First-principles data

[isotropic Eliashberg theory in r²SCAN] Ca6Pd2Ag [P-31m]: superconducting temperature by isotropic Eliashberg theory in r2SCAN, with any correction for spin-orbit coupling = 0.0 K
[DFT-r2SCAN] Ba2CaCu2MoO8 [P4/mmm, #123]: formation energy = -2.25 eV per atom
[HSE06 with spin-orbit coupling] PbCO3 [R3m]: share of the conduction edge's spins on one axis in HSE06 = 100 %, spin splitting at the conduction edge in HSE06 = 34 meV, band gap with spin-orbit coupling in HSE06 = 4.48 eV, spin splitting at the valence edge in HSE06 = 10 meV, linear coefficient of the conduction edge's spin splitting in HSE06 = 0.50 eV Å, overall share of the conduction edge's spins on one axis in HSE06 = 50 % [observed: PbCO3 (Pnma): band gap 4.4 eV]
[r²SCAN+rVV10] 1L indium monoselenide contacted by aluminum (100): unrelaxed work of separation = 0.298 J/m², spacing = 3.31 Å, work function of the contact = 4.40 eV, change of vacuum level on adding the sheet = 0.0295 eV